DFT results

Task: estimate the DFT-r2SCAN result for SrCa8Pd6 (No. 148).
Answer: unit cell volume (hexagonal axes, 45 atoms) 1194 Å³

Q: What does DFT-r2SCAN give for LaCu2 (No. 191)?
A: The unit-cell volume is 61.89 Å³ and the number of formula units Z is 1.

Q: What does DFT-r2SCAN give for Pd12GaSn3 (P4/mmm)?
A: The unit cell volume is 250.9 Å³ and the number of formula units Z is 1.

Task: estimate the DFT-r2SCAN result for Cu4S3 (No. 141).
Answer: cell volume V (28 atoms) 534.3 Å³

Task: estimate the PET-MAD-S 1.6 (machine-learned potential) result for SnGe7Si4 (No. 8).
Answer: unit-cell volume 548.2 Å³ and number of formula units Z 2

Q: What does DFT-PBE give for AsGaAlP3 (No. 156)?
A: The volume of the unit cell (6 atoms) is 137.0 Å³.

Q: What does DFT-HSE06 give for TaCo2Al (No. 225)?
A: The conventional cell volume is 209.5 Å³, the number of formula units Z is 4 and the volume per atom is 13.09 Å³.

Q: What does DFT-r2SCAN give for SrBi2O6 (P-31m)?
A: The unit cell volume is 145.0 Å³, the number of atoms in the cell is 9 and the volume per atom is 16.11 Å³.